According to r2SCAN, Fe6Ge2P (P-62m) has a net moment per formula unit of 12.67 μB.
At the LDA (VWN) level, manganese disulfide (P-3m1) (remark: other calculations of this phase find no net moment) shows a total magnetic moment of 2.85 μB per formula unit.
According to r2SCAN+rVV10, HfGaScS5 (P-3m1) has a total magnetic moment per formula unit of 0.00 μ_B.
According to r2SCAN+rVV10, BaC2O4·H2O (C2/m) has a net moment of 0.00 μB/formula unit.
At the r2SCAN+U+rVV10 level, Mn3CaCl8 (R-3m) shows a total magnetic moment of 0.00 μB/formula unit.
At the r2SCAN level, PdBa2O4 (I4/mmm) (remark: the magnetic order is undecided) shows a magnetic moment of 0.16 μB per formula unit.
According to SOGGA, TaMoSeTe3 (P3m1) has a total magnetic moment per formula unit of 0.02 μB.
According to r2SCAN+rVV10, PbInF7 (P21) has a total magnetic moment per formula unit of 0.00 μB.
At the r2SCAN level, In2Pd2La (P21/m) shows a magnetic moment per formula unit of 0.00 μB.
At the r2SCAN level, NiSc3Si3 (C2/m) shows a total magnetic moment of 0.00 μB per formula unit.
According to HSE06, CrGaInScO6 (R3) (remark: another spin order may be lower) has a net magnetisation of 3.0 μB per formula unit.
At the r2SCAN level, CdTlBr3 (Pnma) shows a total magnetic moment per formula unit of 0.00 μB.
According to optB86b-vdW, hexagonal iron germanide (P6/mmm) (remark: other calculations of this phase find no net moment) has a magnetic moment per formula unit of 1.27 μB.
At the r2SCAN level, Sr5Mn2N6 (C2/c) shows a total spin moment per formula unit of 0.00 μB.
According to r2SCAN, TaHgCsTe4 (I-4) has a total magnetic moment of 0.00 μB/formula unit.
At the r2SCAN+rVV10 level, SnPd5Se2 (I4/mmm) shows a net moment per formula unit of 0.00 μB.
At the BLYP level, Au5Ir (C2/m) shows a total magnetic moment of 0.42 μB per formula unit.
At the r2SCAN level, gadolinium pyrosilicate (P21/c) (remark: the magnetic order is undecided) shows a total spin moment per formula unit of 0.00 μB.
According to r2SCAN, Ni16OS15 (P-6m2) has a net moment of 0.00 μB/formula unit.
At the r2SCAN level, H4FeNBr3 (P63) (remark: another spin order may be lower) shows a magnetic moment per formula unit of 4.00 μB.
According to r2SCAN, bismuth mononitride (R3m) has a magnetic moment of 0.00 μB per formula unit.
At the r2SCAN level, Sn2Fe3Sb (P6/mmm) (remark: the magnetic order is undecided) shows a magnetic moment per formula unit of 7.91 μB.
At the r2SCAN+rVV10 level, In5Te6 (R-3m) shows a net magnetic moment of 0.00 μB/formula unit.
At the PBEsol level, Cr2V2C3 (C2/m) shows a magnetic moment of 0.00 μB/formula unit.